formula & symmetry & theory & remark & result \\
\hline
Sc$_6$O$_5$ (scandium oxide) & C2/m & DFT (PBEsol) & - & volume of the conventional unit cell 260.1 Å³; number of formula units Z 2 \\
Sc$_2$GeSb$_2$Se$_7$ & P$\bar{3}$m1 & rev-vdW-DF2 & - & unit cell volume (12 atoms) 303.6 Å³; volume per atom 25.30 Å³ \\
SbAlPAs & I41md & TM & - & unit-cell volume 314.9 Å³; number of formula units Z 4; volume per atom 19.68 Å³ \\
intermetallic LaPt$_2$Cu$_2$ & P4/mmm & MS2 & - & unit-cell volume (Z = 1) 91.15 Å³ \\
Ag$_2$Nb(S$_2$)(P$_2$S$_6$) & Pnma & DFT (PBEsol) & - & volume of the unit cell 2148 Å³; number of formula units Z 8 \\
Sn$_3$SiO$_8$ & Cmmm & DFT (LDA) & - & conventional cell volume 254.7 Å³; number of formula units Z 2 \\
TlAlS$_2$ (thallium aluminum sulfide) & C2/c & DFT (LDA) & doubtful: it relaxed to a cell whose proportions differ from the given one's by over 8% & cell volume (16 atoms) 353.9 Å³ \\
AuAlClBr3 & P1 & DFT (LDA) & - & unit cell volume (6 atoms) 163.3 Å³; volume per atom 27.22 Å³ \\